Computed values

## Mg2SeTe in P4/mmm
DFT (LDA) results
unit cell volume (4 atoms): 89.80 Å³